r2SCAN gives the (110) surface of CaMgAu2 in P4/mmm (9.7 Å film) a work function Φ of 3.26 eV.
r2SCAN predicts that Cs2Cu3PdF12 in R-3m has an energy above the hull (EAH) of 0.0 meV/atom, a cohesive energy per atom of 3.64 eV per atom and a volumetric mass density of 4.62 g cm⁻³.
PBEsol gives Cl6Na2PbSn in R3 a min. optical phonon freq. at Γ (imag. as negative) of 52.67 cm⁻¹, a direction-averaged optical dielectric constant of 3.775, a directionally averaged long-wavelength refractive index of 1.943 and a birefringence (ne − no) of 0.000.
r2SCAN with spin–orbit coupling gives p-type conduction in AgBiP2S6 in P-1 (remark: The undoped crystal's own electrons and holes change the coefficient by 10 μV/K or more up to 10¹⁸ per cm³ at 900 K, and the second set's often at heavier doping and lower temperature too. Those values hang on the gap, and on giving electrons and holes the same relaxation time. r2SCAN usually makes a gap too narrow. HSE06 gives these bands a gap of 1.56 eV) a thermopower S with 1e+18 carriers/cm³ at 900 K of 453 μV K⁻¹, a thermopower S with 1e+19 carriers/cm³ at 900 K of 509 μV K⁻¹, a thermopower S with 1e+20 carriers/cm³ at 900 K of 314 μV K⁻¹ and a thermopower S with 1e+21 carriers/cm³ at 900 K of 118 μV K⁻¹.
HSE06 gives CdSnCu2O4 in Pmm2 (remark: doubtful: it includes the strain energy of another functional's geometry) a formation enthalpy of -0.77 eV per atom.
revTPSS predicts that the (11-20) surface of AgF2H in R-3m (9.2 Å film) has a CBM depth below vacuum of 3.74 eV.
r2SCAN with HSE06 band edges predicts that a H interstitial in In3S6Y in P2_1/m (growth conditions most conducive to defect formation) has a formation energy (EF = Eg/2) of 0.71 eV.
PBEsol predicts that Ti3Ga3Al2 in Pmmm has a bulk modulus K of 118 GPa.
r2SCAN gives La3Sn in Pm-3m a total ms (with SOC) of 0.43 μB per formula unit.
r2SCAN predicts that a random mixed crystal of SrHf0.625Zr0.375O3 in Pnma has a formation enthalpy of -3.63 eV per atom.
HSE03 predicts that Co2Fe7(10-10) in P-3m1 (thickness t = 10.3 Å) has a density of states within about 0.2 eV of the Fermi energy of 0.352 states/eV per atom, an electron spin polarization in an energy window around EF of -30.49 % and a largest atomic spin magnetic moment of 3.247 μ_B.
HSE06 gives AlPO4 in Ima2 a computed band-gap energy of 7.41 eV. Measurements on AlPO4 (phase not stated) find an optical gap of 8.1 eV.